## WRuRhIr in Pmmm, orthorhombic
r2SCAN meta-GGA results
principal EFG component Vzz at the Rh site: 1.11 ×10²¹ V/m²
EFG asymmetry parameter η at the Rh site: 0.88

## LaNiRuGe₂ in I4̄m2, tetragonal
r2SCAN meta-GGA results
ΔHf: -0.68 eV per atom

## Sn₂S₂SeTe in P3m1, trigonal, uniaxially strained by +1% along [11̄00]
rVV10 results
lowest Γ-point phonon frequency excluding acoustic modes (imaginary reported as negative): 24.17 cm⁻¹

## TiAg3 in Fm-3m
r2SCAN meta-GGA results
589 nm reflectivity: 43.14 %
optical constant n at 589 nm: 2.764
k (589 nm): 2.297
optical constant n at 193 nm: 1.167
k (193 nm): 2.084

## Rh₂Cu₃Zn₃ in Pmmm, orthorhombic
r2SCAN meta-GGA results
width of the hyperbolic region: 0.00 eV
⟨ε2^inter⟩ (800–2500 nm): 21

## CoAg₇ in Fm3̄m, cubic
HSE06 hybrid DFT results
remark: not the ground state
elastic tensor component C44: 54.93 GPa
maximum atom-resolved spin moment: 2.100 μB
Voigt-Reuss-Hill Poisson ratio ν_VRH: 0.321
vL (polycrystal): 3.798 km/s
aggregate shear-wave velocity VS: 1.951 km/s
Debye temperature from elastic constants: 251.9 K

## Ta₂VF₁₂ in P1̄, triclinic, (001) face, outermost layer F, subsurface F, F and Ta
r²SCAN+U+rVV10 results
V magnetic moment (topmost sites, within atomic spheres): 2.25 μB

## InB₄NP₄ in R3m, rhombohedral
GFN1-xTB (tight binding) results
cell volume per atom: 13.3 A^3/atom

## BaCaN in R3m, rhombohedral
r²SCAN+rVV10 results
principal EFG component Vzz at the Ba site: -16.0 ×10²¹ V/m²
EFG asymmetry parameter η at the Ba site: 0.00
magnitude of the Ba quadrupole coupling constant: 91.0 MHz
frequency of the uppermost Ba NQR line: 45.5 MHz
principal EFG component Vzz at the Ca site: 1.25 ×10²¹ V/m²
EFG asymmetry parameter η at the Ca site: 0.00

## In₃Ga₂B₂As₇ in R3m, rhombohedral, with the lattice vectors of In₃Ga₂B₂P₇
DFT (PBEsol) results
remark: without LO-TO splitting
highest Γ-point phonon frequency: 684 cm⁻¹

## Sc2InS, (11-20) film, about 9 Å thick (on the ordered crystal's own axes)
r2SCAN meta-GGA results
workfunction: 2.84 eV

## hexagonal YSi₂(101̄1) deposited on hexagonal AlN(101̄0), fit 2
r²SCAN+rVV10 results
remark: this method failed a lab check: work of separation
work of separation W_sep: 1.64 J/m²